First-principles data

Formula; Space group; Theory; Result
Ti3C2Cl2/monolayer phosphorene junction; -; r²SCAN+rVV10; "work per unit area to rigidly separate the interface 0.281 J m⁻²; interfacial spacing 3.38 Å; work function Φ of the contact 4.53 eV; sheet-induced vacuum level shift 0.0966 eV"
intermetallic Sc2AgAl3; P-6m2, No. 187; DFT (r2SCAN); "unscreened free-carrier plasma energy ħω_p 4.30 eV; minimum unscreened ħω_p over polarizations 4.01 eV; lowest plasmon energy ħω_pl 13.97 eV; plasmonic figure of merit −ε′/ε″ at 633 nm 0.25; solar absorptance at zero transmittance 42 %; T_vis of a 10 nm film 34 %"
intermetallic Mg2Au8Al; Immm, No. 71; DFT (r2SCAN); average interband dielectric loss factor ε″ over the 800–2500 nm band 48
intermetallic WZnAl2; I-4m2, No. 119; r²SCAN+rVV10; density of states within about 0.2 eV of the Fermi energy 0.123 states/eV per atom